When holes in magnesium scandium sulfide thiospinel is calculated with r2SCAN + spin-orbit coupling, the highest power factor over relaxation time (300 K) is 13 ×10¹⁰ W/(m K² s), the highest power factor over relaxation time (600 K) is 36 ×10¹⁰ W/(m K² s) and the highest power factor over relaxation time (900 K) is 55 ×10¹⁰ W/(m K² s).